Q: What does r2SCAN with HSE06 band edges give for the Cr_Mg defect in CaTi2O4-type magnesium aluminate?
A: The transition level above valence band (0/-1) is 6.63 eV and the transition level below conduction band (0/-1) is 0.48 eV.

Task: estimate the hybrid DFT (HSE06) result for MgZrCu (space group No. 129).
Answer: density of states within about 0.2 eV of the Fermi level 0.298 states/eV per atom, shear modulus (Hill average) 48.10 GPa, Young's modulus (Hill average) 117.0 GPa, elastic constant C11 130.9 GPa, elastic constant C12 37.48 GPa and elastic constant C13 45.36 GPa

Q: What does DFT (r2SCAN) give for Ta4ZnC2As (space group No. 187)?
A: The unscreened plasma energy of free electrons is 3.60 eV, the least unscreened plasma energy over polarisations is 3.49 eV, the lowest plasmon is 21.57 eV, the sunlight absorbed by an opaque piece is 45 %, the daylight through a 10 nm film is 24 % and the width of hyperbolic range is 0.00 eV.

Task: estimate the DFT (PBEsol) result for Al4NAsSb2 (space group No. 156).
Answer: volume 22.4 Å³ per atom

Q: What does r2SCAN+rVV10 shifted to the HSE06 gap give for SiP (space group R3m)?
A: The refractive index at 589 nm (across c) is 3.37 and the refractive index at 589 nm (along c) is 3.12.

Task: estimate the DFT (r2SCAN) result for VMn2 (space group C2/m) (on the lattice of VMo2) (remark: doubtful).
Answer: mean distance to the nearest neighbour 2.587 Å and mean distance from the Mn site to its 8 nearest neighbours 2.699 Å

Task: estimate the HSE06+SOC result for electrons in Cu2MoO4 (space group Fd-3m).
Answer: Seebeck coefficient at 900 K (doping 1e+18 per cm³) -851 μV/K, Seebeck coefficient at 900 K (doping 1e+19 per cm³) -653 μV/K, Seebeck coefficient at 900 K (doping 1e+20 per cm³) -455 μV/K and Seebeck coefficient at 900 K (doping 1e+21 per cm³) -259 μV/K

Q: What does DFT (LDA) give for Ti2ZnN (space group P63/mmc)?
A: The density of states within about 0.4 eV of the Fermi level is 0.562 states/eV per atom.

Task: estimate the DFT (r2SCAN) result for CePd2Ge2 (space group No. 139).
Answer: reflectance (450 nm) 35 %, reflectance (550 nm) 49 %, reflectance (633 nm) 56 % and reflectance (650 nm) 58 %

Task: estimate the DFT (r2SCAN) result for Ba2Cu2HfS5 (space group No. 12) (at 300 K).
Answer: median speed (heat carriers along the best direction) 1.6 km/s and median lifetime (heat carriers along the best direction) 6.5 ps

Q: What does PBEsol+U give for MnSnRuO6 (space group No. 102)?
A: The highest polar longitudinal frequency is 731 cm-1.

Task: estimate the DFT (r2SCAN) result for NaAcNbN3 (space group C2/c).
Answer: electrons per atom (filled shells, Ac 6d) 1.3, band centre from the valence band top (filled shells, Ac 6d) -2.37 eV, electrons per atom (filled shells, Ac 5f) 0.4, band centre from the valence band top (filled shells, Ac 5f) -1.81 eV, electrons per atom (filled shells, Nb 4d) 2.9 and band centre from the valence band top (filled shells, Nb 4d) -3.28 eV